{"formula": "SrZrSe3", "sg": "Pnma", "xc": "QSGW", "smallest direct gap from quasiparticle self-consistent GW [eV]": 1.08}
{"formula": "HfNF", "sg": "R-3m", "xc": "r²SCAN", "Hf-site Vzz [×10²¹ V/m²]": 9.68, "Hf-site field-gradient asymmetry parameter": 0.00, "Hf quadrupolar coupling magnitude [MHz]": 789, "highest Hf NQR frequency [MHz]": 169, "N-site Vzz [×10²¹ V/m²]": -0.42, "N-site field-gradient asymmetry parameter": 0.00}